Calculated properties

| Crystal | Symmetry | Theory | Result |
|---|---|---|---|
| cubic Mo$_3$PtCuN | P2$_1$3 | r²SCAN | electrons per atom (filled shells, Mo 4d) 5.0; band centre from the Fermi level (filled shells, Mo 4d) -3.17 eV; electrons per atom (filled shells, Pt 5d) 8.9; band centre from the Fermi level (filled shells, Pt 5d) -4.22 eV; electrons per atom (filled shells, Cu 3d) 9.6; band centre from the Fermi level (filled shells, Cu 3d) -3.43 eV |
| monoclinic Ba$_6$SrIn$_2$ | C2/m | r²SCAN | electrons per atom (filled shells, Ba 5p) 6.0; band centre from the Fermi level (filled shells, Ba 5p) -14.51 eV; electrons per atom (filled shells, In 5s) 1.7; band centre from the Fermi level (filled shells, In 5s) -4.94 eV; electrons per atom (filled shells, In 5p) 3.2; band centre from the Fermi level (filled shells, In 5p) -0.86 eV |
| Ta3MoSe2S6 | Imm2 | r2SCAN+rVV10 | electrons per atom (filled shells, Ta 5d) 3.8; electrons per atom (filled shells, Mo 4d) 5.2; band centre from the Fermi level (filled shells, Mo 4d) -2.74 eV; electrons per atom (filled shells, Se 4p) 4.2; band centre from the Fermi level (filled shells, Se 4p) -3.00 eV; electrons per atom (filled shells, S 3p) 4.4 |
| rhombohedral AgZn$_6$Ga$_8$ | R-3 | r²SCAN | electrons per atom (filled shells, Ga 4p) 2.4; band centre from the Fermi level (filled shells, Ga 4p) -3.77 eV |
| orthorhombic NH$_3$SO$_3$ | Pbca | r2SCAN+rVV10 | electrons per atom (filled shells, N 2p) 4.2; band centre from the valence band top (filled shells, N 2p) -6.41 eV; electrons per atom (filled shells, H 1s) 0.4; band centre from the valence band top (filled shells, H 1s) -7.04 eV; electrons per atom (filled shells, S 3p) 1.4; band centre from the valence band top (filled shells, S 3p) -6.21 eV |
| AuAsTe | Ima2 | r2SCAN+rVV10 | electrons per atom (filled shells, Te 5s) 1.9; band centre from the Fermi level (filled shells, Te 5s) -11.84 eV; electrons per atom (filled shells, Te 5p) 4.1; band centre from the Fermi level (filled shells, Te 5p) -3.57 eV |
| cubic NaAsF$_6$ | Fm-3m | r²SCAN | electrons per atom (filled shells, As 4s) 0.6; band centre from the valence band top (filled shells, As 4s) -8.33 eV; electrons per atom (filled shells, As 4p) 0.9; band centre from the valence band top (filled shells, As 4p) -4.55 eV; electrons per atom (filled shells, F 2p) 5.6; band centre from the valence band top (filled shells, F 2p) -1.62 eV |
| monoclinic C$_6$H$_4$CsNO$_3$ | P2$_1$/c | r2SCAN+rVV10 | electrons per atom (filled shells, Cs 5p) 6.0; band centre from the valence band top (filled shells, Cs 5p) -6.46 eV; electrons per atom (filled shells, C 2p) 2.5; band centre from the valence band top (filled shells, C 2p) -5.35 eV; electrons per atom (filled shells, O 2p) 4.8; band centre from the valence band top (filled shells, O 2p) -2.74 eV |
| ZrCoGa2 | I4mm | r²SCAN | electrons per atom (filled shells, Zr 4d) 3.1; band centre from the Fermi level (filled shells, Zr 4d) -2.41 eV; electrons per atom (filled shells, Co 3d) 8.0; band centre from the Fermi level (filled shells, Co 3d) -1.59 eV; electrons per atom (filled shells, Ga 4s) 1.1; band centre from the Fermi level (filled shells, Ga 4s) -6.93 eV |
| Ca5Mg4Zn | P4/mmm | r²SCAN | electrons per atom (filled shells, Zn 3d) 10; band centre from the Fermi level (filled shells, Zn 3d) -7.11 eV |
| orthorhombic Sr$_3$Ni$_6$As$_4$P$_2$ | Immm | r²SCAN | electrons per atom (filled shells, Ni 3d) 8.9; band centre from the Fermi level (filled shells, Ni 3d) -2.24 eV; electrons per atom (filled shells, As 4s) 1.7; band centre from the Fermi level (filled shells, As 4s) -11.64 eV; electrons per atom (filled shells, As 4p) 4.1; band centre from the Fermi level (filled shells, As 4p) -3.71 eV |
| orthorhombic Mn$_2$Rh$_3$In | Cmmm | r²SCAN | electrons per atom (filled shells, In 5p) 2.2; band centre from the Fermi level (filled shells, In 5p) -3.68 eV |
| orthorhombic BaDyCo$_4$O$_7$ | Cmc2$_1$ | r2SCAN+U | electrons per atom (filled shells, Ba 5p) 5.9; band centre from the valence band top (filled shells, Ba 5p) -12.20 eV; electrons per atom (filled shells, Dy 5d) 1.2; band centre from the valence band top (filled shells, Dy 5d) -3.59 eV; electrons per atom (filled shells, Co 3d) 7.1; band centre from the valence band top (filled shells, Co 3d) -3.17 eV |
| trigonal CsMo$_3$Br$_3$Cl$_4$ | P-31c | r2SCAN+U+rVV10 | electrons per atom (filled shells, Cs 5p) 6.0; band centre from the valence band top (filled shells, Cs 5p) -7.03 eV; electrons per atom (filled shells, Mo 4d) 5.0; band centre from the valence band top (filled shells, Mo 4d) -2.16 eV; electrons per atom (filled shells, Br 4p) 5.5; band centre from the valence band top (filled shells, Br 4p) -1.22 eV |
| tetragonal BaNd$_2$In$_2$O$_7$ | P4$_2$/mnm | r²SCAN | electrons per atom (filled shells, In 5p) 0.7; band centre from the valence band top (filled shells, In 5p) -2.95 eV; electrons per atom (filled shells, O 2p) 5.0; band centre from the valence band top (filled shells, O 2p) -1.65 eV |
| monoclinic BaBiAuTe$_3$ | P2$_1$/m | r2SCAN+rVV10 | electrons per atom (filled shells, Ba 5p) 6.0; band centre from the valence band top (filled shells, Ba 5p) -13.81 eV; electrons per atom (filled shells, Bi 6s) 2.0; band centre from the valence band top (filled shells, Bi 6s) -11.18 eV; electrons per atom (filled shells, Bi 6p) 2.5; electrons per atom (filled shells, Au 5d) 9.8 |
| monoclinic Zr$_5$S$_2$ | C2/c | r²SCAN | electrons per atom (filled shells, Zr 4d) 3.2; band centre from the Fermi level (filled shells, Zr 4d) -1.89 eV; electrons per atom (filled shells, S 3p) 4.4; band centre from the Fermi level (filled shells, S 3p) -6.02 eV |
| triclinic C$_{28}$H$_{14}$F$_{10}$N$_4$ | P-1 | r2SCAN+rVV10 | electrons per atom (filled shells, C 2p) 2.6; band centre from the valence band top (filled shells, C 2p) -5.38 eV; electrons per atom (filled shells, H 1s) 0.7; band centre from the valence band top (filled shells, H 1s) -5.89 eV; electrons per atom (filled shells, N 2p) 3.3; band centre from the valence band top (filled shells, N 2p) -3.68 eV |
| orthorhombic Rh$_6$Ga$_5$Ge | Cmmm | r²SCAN | electrons per atom (filled shells, Ge 4s) 1.3; band centre from the Fermi level (filled shells, Ge 4s) -10.16 eV; electrons per atom (filled shells, Ge 4p) 2.5; band centre from the Fermi level (filled shells, Ge 4p) -5.17 eV |
| orthorhombic TlNbV$_2$O$_8$ | Pnma | r²SCAN | electrons per atom (filled shells, V 3d) 2.9; band centre from the valence band top (filled shells, V 3d) -3.00 eV; electrons per atom (filled shells, O 2p) 4.8; band centre from the valence band top (filled shells, O 2p) -2.10 eV |
| tetragonal Ba$_2$Ga$_4$SnGe$_3$ | P-4m2 | r²SCAN | electrons per atom (filled shells, Ge 4p) 2.9; band centre from the Fermi level (filled shells, Ge 4p) -3.28 eV |
| triclinic WSe$_6$ICl$_6$ | P-1 | r2SCAN+U+rVV10 | electrons per atom (filled shells, W 5d) 4.1; electrons per atom (filled shells, Se 4p) 3.9; band centre from the valence band top (filled shells, Se 4p) -2.95 eV; electrons per atom (filled shells, I 5p) 4.9; band centre from the valence band top (filled shells, I 5p) -1.81 eV; electrons per atom (filled shells, Cl 3p) 5.4 |
| tetragonal SrHI | P4/nmm | r2SCAN+rVV10 | electrons per atom (filled shells, H 1s) 1.7; band centre from the valence band top (filled shells, H 1s) -1.53 eV; electrons per atom (filled shells, I 5p) 5.7; band centre from the valence band top (filled shells, I 5p) -1.78 eV |
| orthorhombic Eu$_3$Ge$_5$ | Cmcm | r²SCAN | electrons per atom (filled shells, Eu 5d) 1.8; band centre from the Fermi level (filled shells, Eu 5d) -3.13 eV; electrons per atom (filled shells, Eu 4f) 6.8; band centre from the Fermi level (filled shells, Eu 4f) -0.42 eV; electrons per atom (filled shells, Ge 4s) 1.3; band centre from the Fermi level (filled shells, Ge 4s) -8.36 eV |
| monoclinic Np$_3$HfZr$_2$N$_6$ | C2/m | r²SCAN | electrons per atom (filled shells, Np 6d) 1.8; band centre from the Fermi level (filled shells, Np 6d) -3.68 eV; electrons per atom (filled shells, Np 5f) 4.0; band centre from the Fermi level (filled shells, Np 5f) -1.13 eV; electrons per atom (filled shells, Hf 5d) 2.2; band centre from the Fermi level (filled shells, Hf 5d) -4.05 eV |
| tetragonal SrY$_2$Ge$_2$ | P4/mbm | r²SCAN | electrons per atom (filled shells, Y 4d) 2.1; band centre from the Fermi level (filled shells, Y 4d) -1.61 eV; electrons per atom (filled shells, Ge 4s) 1.4; band centre from the Fermi level (filled shells, Ge 4s) -8.44 eV; electrons per atom (filled shells, Ge 4p) 3.3; band centre from the Fermi level (filled shells, Ge 4p) -2.30 eV |
| tetragonal Mn$_2$RhIr | I4/mmm | r²SCAN | electrons per atom (filled shells, Mn 3d) 5.5; band centre from the Fermi level (filled shells, Mn 3d) -3.07 eV; electrons per atom (filled shells, Rh 4d) 8.3; band centre from the Fermi level (filled shells, Rh 4d) -2.97 eV; electrons per atom (filled shells, Ir 5d) 8.0; band centre from the Fermi level (filled shells, Ir 5d) -3.18 eV |
| monoclinic C$_{16}$H$_{14}$N$_4$S$_2$ | Pc | r2SCAN+rVV10 | electrons per atom (filled shells, C 2p) 2.7; band centre from the valence band top (filled shells, C 2p) -4.95 eV; electrons per atom (filled shells, H 1s) 0.7; band centre from the valence band top (filled shells, H 1s) -5.73 eV; electrons per atom (filled shells, N 2p) 3.6; band centre from the valence band top (filled shells, N 2p) -3.66 eV |
| orthorhombic W$_2$Rh$_5$Pt | Amm2 | r²SCAN | electrons per atom (filled shells, W 5d) 4.7; band centre from the Fermi level (filled shells, W 5d) -3.66 eV; electrons per atom (filled shells, Rh 4d) 8.2; band centre from the Fermi level (filled shells, Rh 4d) -3.40 eV; electrons per atom (filled shells, Pt 5d) 8.8; band centre from the Fermi level (filled shells, Pt 5d) -4.59 eV |
| Fe2OCl2 | Fddd | r2SCAN+U | electrons per atom (filled shells, Fe 3d) 6.2; band centre from the valence band top (filled shells, Fe 3d) -3.30 eV; electrons per atom (filled shells, O 2p) 5.3; band centre from the valence band top (filled shells, O 2p) -3.66 eV; electrons per atom (filled shells, Cl 3p) 5.6; band centre from the valence band top (filled shells, Cl 3p) -2.81 eV |
| rhombohedral K$_6$GeBr$_8$ | R-3 | r2SCAN+rVV10 | electrons per atom (filled shells, K 3p) 6.0; band centre from the valence band top (filled shells, K 3p) -12.40 eV; electrons per atom (filled shells, Ge 4s) 2.0; band centre from the valence band top (filled shells, Ge 4s) -5.81 eV; electrons per atom (filled shells, Ge 4p) 1.6; electrons per atom (filled shells, Br 4p) 5.7 |
| tetragonal Lu$_2$Pd$_2$In | P4/mbm | r²SCAN | electrons per atom (filled shells, Lu 5d) 2.0; band centre from the Fermi level (filled shells, Lu 5d) -2.65 eV; electrons per atom (filled shells, Lu 4f) 14; band centre from the Fermi level (filled shells, Lu 4f) -5.08 eV; electrons per atom (filled shells, Pd 4d) 9.3; band centre from the Fermi level (filled shells, Pd 4d) -3.52 eV |